Li2Mg2NiIrSn2 (P-4m2) by r²SCAN → plasma frequency 5.52 eV, rms Fermi velocity 7.27 ×10⁵ m/s, resistivity times mean free path 12.1 ×10⁻¹⁶ Ω m², lowest plasma frequency 4.87 eV, highest plasma frequency 5.81 eV, resistivity times mean free path along best axis 10.9 ×10⁻¹⁶ Ω m²
Ca4PuS5 (I4/mmm) by r²SCAN → plasma frequency 1.01 eV, rms Fermi velocity 2.36 ×10⁵ m/s, resistivity times mean free path 125 ×10⁻¹⁶ Ω m², lowest plasma frequency 0.25 eV, highest plasma frequency 1.22 eV, resistivity times mean free path along best axis 85.6 ×10⁻¹⁶ Ω m²
La2AgIn3 intermetallic (P3m1) by r²SCAN → plasma frequency 1.32 eV, rms Fermi velocity 3.92 ×10⁵ m/s, resistivity times mean free path 121 ×10⁻¹⁶ Ω m², lowest plasma frequency 0.83 eV, highest plasma frequency 1.51 eV, resistivity times mean free path along best axis 96.7 ×10⁻¹⁶ Ω m²
holmium cobalt germanide (Ho2CoGe2) (C2/m) by r²SCAN → plasma frequency 1.63 eV, rms Fermi velocity 1.85 ×10⁵ m/s, resistivity times mean free path 38.6 ×10⁻¹⁶ Ω m², lowest plasma frequency 1.21 eV, highest plasma frequency 1.85 eV, resistivity times mean free path along best axis 30.4 ×10⁻¹⁶ Ω m²
CuMnTeSe (R3m) by r2SCAN+rVV10 → plasma frequency 2.75 eV, rms Fermi velocity 3.99 ×10⁵ m/s, resistivity times mean free path 28.1 ×10⁻¹⁶ Ω m², lowest plasma frequency 2.13 eV, highest plasma frequency 3.02 eV, resistivity times mean free path along best axis 23.6 ×10⁻¹⁶ Ω m²
Ni2RhIr intermetallic (I-4m2) by r²SCAN → plasma frequency 3.92 eV, rms Fermi velocity 2.52 ×10⁵ m/s, resistivity times mean free path 9.07 ×10⁻¹⁶ Ω m², lowest plasma frequency 3.14 eV, highest plasma frequency 4.25 eV, resistivity times mean free path along best axis 7.97 ×10⁻¹⁶ Ω m²
CaY2Zn intermetallic (P4mm) by r²SCAN → plasma frequency 2.04 eV, rms Fermi velocity 2.45 ×10⁵ m/s, resistivity times mean free path 31.7 ×10⁻¹⁶ Ω m², lowest plasma frequency 0.82 eV, highest plasma frequency 2.43 eV, resistivity times mean free path along best axis 23.0 ×10⁻¹⁶ Ω m²
CaRh2Zn3 intermetallic (P6/mmm) by r²SCAN → plasma frequency 3.83 eV, rms Fermi velocity 5.56 ×10⁵ m/s, resistivity times mean free path 20.3 ×10⁻¹⁶ Ω m², lowest plasma frequency 2.47 eV, highest plasma frequency 5.64 eV, resistivity times mean free path along best axis 10.6 ×10⁻¹⁶ Ω m²
AgAu5 intermetallic (P-62m) by r²SCAN → plasma frequency 8.10 eV, rms Fermi velocity 12.8 ×10⁵ m/s, resistivity times mean free path 9.76 ×10⁻¹⁶ Ω m², lowest plasma frequency 8.03 eV, highest plasma frequency 8.13 eV, resistivity times mean free path along best axis 9.69 ×10⁻¹⁶ Ω m²
Ca2CuSi (P21/m) by r²SCAN → plasma frequency 2.48 eV, rms Fermi velocity 3.64 ×10⁵ m/s, resistivity times mean free path 31.4 ×10⁻¹⁶ Ω m², lowest plasma frequency 1.45 eV, highest plasma frequency 3.32 eV, resistivity times mean free path along best axis 19.3 ×10⁻¹⁶ Ω m²
ScFeZn11 intermetallic (C2/m) by r²SCAN → plasma frequency 2.97 eV, rms Fermi velocity 3.93 ×10⁵ m/s, resistivity times mean free path 24.7 ×10⁻¹⁶ Ω m², lowest plasma frequency 2.29 eV, highest plasma frequency 3.65 eV, resistivity times mean free path along best axis 18.0 ×10⁻¹⁶ Ω m²
Ti2AgGa intermetallic (P4/mmm) by r²SCAN → plasma frequency 3.41 eV, rms Fermi velocity 3.28 ×10⁵ m/s, resistivity times mean free path 15.3 ×10⁻¹⁶ Ω m², lowest plasma frequency 2.80 eV, highest plasma frequency 3.67 eV, resistivity times mean free path along best axis 13.5 ×10⁻¹⁶ Ω m²
Ba6Pd2PtAu (R3) by r²SCAN → plasma frequency 2.05 eV, rms Fermi velocity 3.10 ×10⁵ m/s, resistivity times mean free path 41.1 ×10⁻¹⁶ Ω m², lowest plasma frequency 1.92 eV, highest plasma frequency 2.27 eV, resistivity times mean free path along best axis 36.0 ×10⁻¹⁶ Ω m²
gold arsenide (AuAs2) (C2/c) by r²SCAN → plasma frequency 4.50 eV, rms Fermi velocity 6.54 ×10⁵ m/s, resistivity times mean free path 17.6 ×10⁻¹⁶ Ω m², lowest plasma frequency 2.35 eV, highest plasma frequency 5.62 eV, resistivity times mean free path along best axis 11.9 ×10⁻¹⁶ Ω m²
zirconium zinc aluminum carbide (Zr4ZnAlC2) (P-6m2) by r²SCAN → plasma frequency 3.71 eV, rms Fermi velocity 3.59 ×10⁵ m/s, resistivity times mean free path 16.1 ×10⁻¹⁶ Ω m², lowest plasma frequency 1.74 eV, highest plasma frequency 4.37 eV, resistivity times mean free path along best axis 11.8 ×10⁻¹⁶ Ω m²
Rh2IrPt9 (P4/mmm) by r²SCAN → plasma frequency 6.80 eV, rms Fermi velocity 4.00 ×10⁵ m/s, resistivity times mean free path 4.86 ×10⁻¹⁶ Ω m², lowest plasma frequency 6.67 eV, highest plasma frequency 6.86 eV, resistivity times mean free path along best axis 4.71 ×10⁻¹⁶ Ω m²